WVNb$_2$ (space group #225) | r2SCAN meta-GGA | distance between the nearest niobium and vanadium atoms 2.78 angstrom | distance between the nearest niobium and tungsten atoms 2.78 angstrom
Rb$_2$SiTeSeS (space group #12) | r2SCAN+rVV10 | per-atom electron population of the occupied Rb(4p) states 6.0 | centre of gravity of the occupied Rb 4p states with respect to the top of the valence band -10.57 eV | per-atom electron population of the occupied Si(3p) states 2.3 | per-atom electron population of the occupied Te(5s) states 1.8 | centre of gravity of the occupied Te 5s states with respect to the top of the valence band -9.75 eV | per-atom electron population of the occupied Te(5p) states 4.8